First-principles data

According to r2SCAN, PbIn₂S₄ (lead indium sulfide) (No. 63) has a cell volume (Z = 4) of 635.9 Å³. At the HSE06+D3(BJ) level, SnPtMo2S8 (P-6m2) shows a cell volume of 217.4 Å³, a number of formula units Z of 1 and a volume per atom of 18.11 Å³.